Computed values

Calculations on IrNTe [No. 14] with PET-MAD-S 1.6 (machine-learned potential) yield a wavenumber of the lowest-lying optical phonon at the Brillouin zone centre (negative if imaginary) of 110.8 cm^-1.
With PBEsol, we obtain for zinc-blende BeSe [F-43m] (+3% biaxial strain in the (001) plane) a wavenumber of the lowest-lying optical phonon at the Brillouin zone centre (negative if imaginary) of 482.1 cm^-1, a lattice thermal conductivity at 300 K, averaged over x, y and z of 89.93 W/(m·K), a lattice thermal conductivity perpendicular to the c axis at 300 K of 91.47 W/(m·K), a phonon thermal conductivity along the c-axis at 300 K of 86.87 W/(m·K) and an isotropic average of the lattice thermal conductivity tensor at 300 K in the absence of isotopic disorder of 202.8 W/(m·K).
Calculations on ordered CaTe₀.₆S₀.₂Se₀.₂ [No. 8] with r²SCAN yield a wavenumber of the lowest-lying optical phonon at the Brillouin zone centre (negative if imaginary) of 65.53 cm^-1.
With PET-OMat-S (machine-learned potential), we obtain for RuCuBi₂O₆ [No. 146] (at 4 GPa) (remark: not the ground state) a wavenumber of the lowest-lying optical phonon at the Brillouin zone centre (negative if imaginary) of 62.25 cm^-1.
With PET-MAD-S 1.6+D3(BJ) (machine-learned potential), we obtain for PdPtSn₂S₈ [No. 2] ((100)-plane biaxial strain: +1.2%) a wavenumber of the lowest-lying optical phonon at the Brillouin zone centre (negative if imaginary) of 80.61 cm^-1.
Calculations on Ti3Pt4 [I4/mmm] with PBEsol yield a wavenumber of the lowest-lying optical phonon at the Brillouin zone centre (negative if imaginary) of 64.92 cm^-1.
With r²SCAN, we obtain for AgCuMgSnTe₄ [No. 82] a wavenumber of the lowest-lying optical phonon at the Brillouin zone centre (negative if imaginary) of 37.89 cm^-1.
With PET-OMAD-S (machine-learned potential), we obtain for InAlAsBi [Pmmn] a wavenumber of the lowest-lying optical phonon at the Brillouin zone centre (negative if imaginary) of 28.38 cm^-1.
Calculations on Al4NP2Sb [P-4m2] with MACE-MPA-0 (machine-learned potential) yield a wavenumber of the lowest-lying optical phonon at the Brillouin zone centre (negative if imaginary) of 69.09 cm^-1.
With SevenNet-0 (machine-learned potential), we obtain for BeCd3Te4 [P3m1] a wavenumber of the lowest-lying optical phonon at the Brillouin zone centre (negative if imaginary) of 22.00 cm^-1.
With PBEsol, we obtain for BeCd₄Te₅ [No. 44] a wavenumber of the lowest-lying optical phonon at the Brillouin zone centre (negative if imaginary) of 29.89 cm^-1.
Calculations on VMnIn [No. 107] with PBEsol yield a wavenumber of the lowest-lying optical phonon at the Brillouin zone centre (negative if imaginary) of 154.6 cm^-1.
With r²SCAN, we obtain for CGe₂Si₂ [No. 160] a wavenumber of the lowest-lying optical phonon at the Brillouin zone centre (negative if imaginary) of 61.61 cm^-1.
Calculations on TlLiCu₂Br₄ [No. 23] with HSE06 yield a wavenumber of the lowest-lying optical phonon at the Brillouin zone centre (negative if imaginary) of 25.60 cm^-1.
With PBEsol, we obtain for SrGdO4 [Cm] (on the lattice of SrLaO4) (remark: doubtful: the cells may be in different spin or electronic states, so their differences needn't come from the stated change) a wavenumber of the lowest-lying optical phonon at the Brillouin zone centre (negative if imaginary) of 100.5 cm^-1.
With PET-OMAD-S (machine-learned potential), we obtain for Ti4MoV3C4 [R3m] a wavenumber of the lowest-lying optical phonon at the Brillouin zone centre (negative if imaginary) of 184.8 cm^-1.
With GFN1-xTB (tight binding), we obtain for Nb₈Au [No. 139] a wavenumber of the lowest-lying optical phonon at the Brillouin zone centre (negative if imaginary) of 45.59 cm^-1.
Calculations on Ru₄NiPdAl₄ [No. 38] (-1.5% [001] uniaxial strain) with MACE-MPA-0 (machine-learned potential) yield a wavenumber of the lowest-lying optical phonon at the Brillouin zone centre (negative if imaginary) of 29.78 cm^-1.
With PBEsol, we obtain for monoclinic HfMo₂O₈ [No. 15] a wavenumber of the lowest-lying optical phonon at the Brillouin zone centre (negative if imaginary) of 63.83 cm^-1.
With PBEsol, we obtain for ordered Hf₀.₅Zr₀.₅O₂ [No. 65] (at 3 GPa) a wavenumber of the lowest-lying optical phonon at the Brillouin zone centre (negative if imaginary) of 102.1 cm^-1, a lattice thermal conductivity at 300 K, averaged over x, y and z of 20.11 W/(m·K) and an isotropic average of the lattice thermal conductivity tensor at 300 K in the absence of isotopic disorder of 20.30 W/(m·K).
With HSE06, we obtain for Ag₂CO₃ [No. 11] (at 2.5 GPa) a wavenumber of the lowest-lying optical phonon at the Brillouin zone centre (negative if imaginary) of 16.63 cm^-1.
Calculations on YPt₃B₂ [No. 191] with MACE-MPA-0 (machine-learned potential) yield a wavenumber of the lowest-lying optical phonon at the Brillouin zone centre (negative if imaginary) of -33.47 cm^-1.
Calculations on Mo₄GeC₂Sb [No. 187] with PBEsol yield a wavenumber of the lowest-lying optical phonon at the Brillouin zone centre (negative if imaginary) of 57.13 cm^-1.
Calculations on Al5C3N [P63mc] with PBEsol yield a wavenumber of the lowest-lying optical phonon at the Brillouin zone centre (negative if imaginary) of 80.41 cm^-1, a direction-averaged optical dielectric constant of 7.266 and a zero-frequency electronic refractive index (directional average) of 2.696.